r2SCAN+U+rVV10 run on cubic Cl₁₂Mn₃Rb₄Sn [Im-3m, no. 229] finished: Rb 4p orbital occupancy per atom = 6.0, Rb 4p-band center vs. VBM (occupied states) = -10.50 eV, Mn 3d orbital occupancy per atom = 5.2, Mn 3d-band center vs. VBM (occupied states) = -3.69 eV, Sn 5s orbital occupancy per atom = 1.9, Sn 5s-band center vs. VBM (occupied states) = -4.79 eV
r2SCAN+rVV10 run on rhombohedral Bi₄InK₅S₈Se₂ [R-3m, no. 166] finished: atomic volume = 26.8 Å³/atom
r²SCAN run on tetragonal Ca₂CuP₃Pt₇ [I-4m2, no. 119] finished: computed energy band gap = 0.00 eV
r²SCAN run on magnetite (Fe₃O₄) [Fd-3m, no. 227], (110)-oriented surface, FeO₂-terminated, with Fe₂O₂ beneath finished: work function = 5.25 eV; vs measured: Fe3O4 (magnetite, Fd-3m): work function = 5.2 eV (approximate value)
r2SCAN+SOC run on rhombohedral Nb₃O₂₄P₆Sc [R3, no. 146], holes in the valence band (remark: The holes are so heavy that they may hop rather than move in bands, which the calculation assumes) finished: thermopower at 900 K for a doping level of 1e+18 cm⁻³ = 830 μV K⁻¹, thermopower at 900 K for a doping level of 1e+19 cm⁻³ = 632 μV K⁻¹, thermopower at 900 K for a doping level of 1e+20 cm⁻³ = 433 μV K⁻¹, thermopower at 900 K for a doping level of 1e+21 cm⁻³ = 233 μV K⁻¹
r2SCAN+rVV10 run on HfS₂ monolayer/Fe(110) interface finished: unrelaxed work of separation W_sep = 1.619 J/m², sheet-to-surface distance = 1.954 angstrom, contact work function = 5.041 eV, vacuum level change (sheet-covered minus bare surface) = 0.004 eV
r²SCAN run on NbPd₃ on Ga₂AsP(110) finished: interface energy E_int = 0.63 J/m²
r2SCAN with HSE06 band edges run on defect chalcopyrite Ga₂Se₄Zn, gallium self-interstitial finished: charge-state transition level (+3/+1) referenced to the VBM = 1.44 eV, charge-state transition level (+3/+1) under the CBM = 1.08 eV, charge-state transition level (+1/0) referenced to the VBM = 2.45 eV, charge-state transition level (+1/0) under the CBM = 0.06 eV
optB86b-vdW run on rhombohedral I₂La₂Te [R-3m, no. 166] finished: total magnetic moment per atom = 0.00 μB per atom
r²SCAN run on Ca2Pt4InGa3 [P-4m2] finished: B0 = 114 GPa
r²SCAN run on monoclinic Br₃Gd₅O₁₀Se₂ [C2/m, no. 12], at T = 300 K finished: median heat-carrier speed in the most thermally conductive direction = 1.8 km/s, median heat-carrier lifetime in the most thermally conductive direction = 1.1 ps
r²SCAN run on monoclinic Ba₂F₄O₃W [Cc, no. 9], neutral tungsten vacancy, in the tungsten-rich limit finished: change in net magnetisation = 0.0 μ_B
r2SCAN+U run on orthorhombic FeO₃Sr [C222₁, no. 20] finished: formation energy = -2.19 eV/atom
r2SCAN+rVV10 run on monoclinic AuBr₄Cs [P2₁/c, no. 14] finished: NN Au–Br separation = 2.44 angstrom, NN Cs–Br separation = 3.61 angstrom
r2SCAN+rVV10 run on tetragonal Br₅Cs₂ISn [I4mm, no. 107] finished: me* = 0.35 mₑ
SevenNet-l3i5 (machine-learned potential) run on cubic Ba₂CoS₆U [Fm-3m, no. 225] finished: formation energy = -1.40 eV/atom
rev-vdW-DF2 run on trippkeite (As₂CuO₄) finished: spin magnetic moment μS on the copper atom = 0.62 μ_B
r²SCAN run on tetragonal AgAlCaGa₂ [I-4m2, no. 119] finished: color coordinate L* = 77, CIELAB a* = 1, CIELAB b* (+ yellow, − blue) = -4, colour coordinate C* (CIELAB) = 4
HSE06+D3 run on B20 GeRu [P2₁3, no. 198] finished: formation energy = -0.55 eV/atom
r2SCAN with HSE06 band edges run on Cu2CdSiSe4 [Pmn21], Se vacancy, site 4b at 0.23 0.16 0.64 finished: charge-state transition level (+2/0) referenced to the VBM = 0.28 eV, charge-state transition level (+2/0) under the CBM = 1.29 eV, charge-state transition level (0/-1) referenced to the VBM = 1.40 eV, charge-state transition level (0/-1) under the CBM = 0.17 eV, charge-state transition level (-1/-2) referenced to the VBM = 1.48 eV, charge-state transition level (-1/-2) under the CBM = 0.08 eV
r²SCAN run on orthorhombic CaIrMg₄ [Cmcm, no. 63], (010)-oriented surface finished: surface formation energy = 0.64 J/m²
GGA-PBEsol run on cubic Co₃RuSr₈ [Pm-3m, no. 221] finished: atomic volume = 31.0 Å³/atom
r²SCAN run on tetragonal CeGeTi [P4/nmm, no. 129] finished: plasma energy ħω_p = 2.44 eV, root-mean-square Fermi velocity = 2.13 ×10⁵ m/s, bulk resistivity × electron mean free path = 19.9 ×10⁻¹⁶ Ω m², ħω_p,min = 2.41 eV, maximum plasma frequency = 2.50 eV, figure of merit ρλ along the optimal transport axis = 19.3 ×10⁻¹⁶ Ω m²
r²SCAN run on tetragonal Hf₃Pb₂Ru₂ [I4/mmm, no. 139], (001)-oriented surface, slab: large finished: Ead of H using r²SCAN = 0.56 eV
r2SCAN with HSE06 band edges run on Pt2Si on AlGaN2(10-10) (remark: this method failed its lab check) finished: ΦBn = 1.12 eV, ΦBp = 3.06 eV
r2SCAN+SOC run on monoclinic BaMg₃N₄Ti [Cm, no. 8], holes in the valence band finished: thermopower at 300 K for a doping level of 1e+18 cm⁻³ = 631 μV K⁻¹, thermopower at 300 K for a doping level of 1e+19 cm⁻³ = 434 μV K⁻¹, thermopower at 300 K for a doping level of 1e+20 cm⁻³ = 245 μV K⁻¹, thermopower at 300 K for a doping level of 1e+21 cm⁻³ = 108 μV K⁻¹
r²SCAN run on monoclinic MgPPd [P2₁/m, no. 11] finished: interband part of Im ε(ω) at a photon energy of 0.5 eV = 52, interband part of Im ε(ω) at a photon energy of 0.75 eV = 30, interband part of Im ε(ω) at a photon energy of 1 eV = 19, interband part of Im ε(ω) at a photon energy of 1.25 eV = 19, interband part of Im ε(ω) at a photon energy of 1.5 eV = 12, interband part of Im ε(ω) at a photon energy of 2 eV = 6.3
r2SCAN+U run on monoclinic O₇P₂V [C2/c, no. 15] finished: cv at 298 K = 0.689 J/g·K
r²SCAN run on beta-CCuNS [P6₃mc, no. 186], (11-20)-oriented surface, CCuNS-terminated, with CCuNS beneath finished: computed E_gap at the surface = 2.17 eV
r²SCAN run on KNa2NpO5 [Immm] finished: distance to the convex hull = 39 meV per atom, E_coh per atom = 4.78 eV/atom, crystal density = 4.78 g cm⁻³, ΔHf (incl. SOC) = -2.422 eV/atom
HSE run on orthorhombic GaMg₂N₄P [Pmn2₁, no. 31] finished: computed energy band gap = 4.05 eV
r²SCAN run on Y2ScIn [Imm2] finished: mean Bader charge on indium atoms = -2.12 e